Simulation summary

ZrMo2O8 [C2/c] was studied in r2SCAN meta-GGA, where its cell volume (Z = 4) equals 575.1 Å³. Within DFT (PBEsol), Al1 Nb6 Sn1 [#200] is found to have a unit-cell volume of 140.6 Å³ and a number of formula units Z of 1. Cl1 F2 La2 Sb1 [#99] was studied in DFT (PBE), where its volume of the unit cell (6 atoms) equals 135.7 Å³. B1 Ir3 [#167] was studied in r2SCAN meta-GGA, where its cell volume V (hexagonal axes, Z = 6) equals 309.1 Å³. Within MACE-MPA-0 (machine-learned potential), S1 Sn1 Sr3 [#221] is found to have a unit-cell volume (Z = 1) of 180.4 Å³ and a volume per atom of 36.08 Å³. Pb3N2P2 [Pm] was studied in DFT (PBE), where its conventional cell volume (Z = 2) equals 329.4 Å³. Within r²SCAN+rVV10, Mg4 Ni1 Rh1 [#97] is found to have a unit cell volume of 209.2 Å³ and a number of formula units Z of 2. Within PET-OMat-S (machine-learned potential), hexagonal TaB₂ is found to have a cell volume V (Z = 1) of 27.65 Å³ and a volume per atom of 9.215 Å³.